Calculated properties

GaZn5Ca2 in Cmcm by DFT (r2SCAN) => average Bader volume of Ca 14.3 Å3, average Bader volume of Zn 19.7 Å3, average Bader volume of Ga 28.6 Å3
Chevrel-phase Mo3CuS4 in P-1 by DFT (r2SCAN) => principal component of the electric field gradient at the copper site 1.80 ×10²¹ V/m², asymmetry parameter of the electric field gradient at Cu 0.92, Cu quadrupolar coupling constant CQ (absolute value) 9.57 MHz, highest Cu NQR frequency 5.41 MHz
trirutile CoSb2O6, at 600 K by r²SCAN+U => median mean free path of heat-carrying phonons 37 nm, median group velocity of heat-carrying phonons 3.7 km/s, κ-weighted median phonon relaxation time 8.8 ps
PuNpSr2N4 in P2/m by DFT (r2SCAN) => Fermi-level density of states 0.097 per eV per atom
CaGa2Br4 in C2/m by r²SCAN + spin-orbit coupling => valence-band spin-splitting energy 0.00 meV, spin-splitting parameter α of the valence band 0.00 eV Å, conduction-band spin splitting Δc 0.00 meV, conduction-band spin-splitting constant α 0.00 eV Å
ordered Ba0.8Sr0.2O in I4/m, holes by r²SCAN + spin-orbit coupling => absolute Seebeck coefficient S(T = 900 K) at doping level N = 1e+18 cm⁻³ 807 μV K⁻¹, absolute Seebeck coefficient S(T = 900 K) at doping level N = 1e+19 cm⁻³ 609 μV K⁻¹, absolute Seebeck coefficient S(T = 900 K) at doping level N = 1e+20 cm⁻³ 412 μV K⁻¹, absolute Seebeck coefficient S(T = 900 K) at doping level N = 1e+21 cm⁻³ 225 μV K⁻¹
SrCF in C2/m by SOGGA11 (remark: without LO-TO splitting) => highest-frequency Γ mode without LO–TO splitting 1914 cm-1
ZnTiN2 in P-4m2 by evGW0 from r²SCAN => evGW0 direct band gap 4.20 eV
Rb2KCs3S6 in Imm2 by rSCAN (remark: doubtful: it includes the strain energy of another functional's geometry) => mixing energy relative to CsRbS2 and CsKS2 in the Imm2 structure -0.163 meV per atom
cubic VCsF3 by r²SCAN+U => mean combined spin moment of each V atom and the polarization it induces 3 μB
GeAs2O7 in Pa-3 by DFT (r2SCAN) => net spin moment 0.00 μB per atom
Ni5Ir in P-62m by DFT (r2SCAN) => Fermi-level density of states 1.16 per eV per atom
Pb3Zr5P in P6_3/mcm, sulfur dopant on a phosphorus site (SP), 1 in 4 by DFT (r2SCAN) => substitution energy -0.48 eV
In2Ba3P4 in C2/c, indium monovacancy (VIn) by hybrid DFT (HSE06) (remark: further charges may be stable) => transition level ε(+3/+1) measured from the VBM 0.30 eV, transition level ε(+3/+1) measured down from the CBM 1.52 eV, transition level ε(+1/−1) measured from the VBM 0.84 eV, transition level ε(+1/−1) measured down from the CBM 0.98 eV, transition level ε(−1/−3) measured from the VBM 1.09 eV, transition level ε(−1/−3) measured down from the CBM 0.73 eV
C17H13NO3 in P-1 by r²SCAN+rVV10 => ΔE_hull 229 meV per atom, cohesive energy of the solid 5.28 eV per atom, D_calc 1.45 g/cm3
Ga12AuY4 in Im-3m by DFT (r2SCAN) => ωp 4.06 eV, vF,rms 6.18 ×10⁵ m/s, interconnect figure of merit ρλ 20.2 ×10⁻¹⁶ Ω m²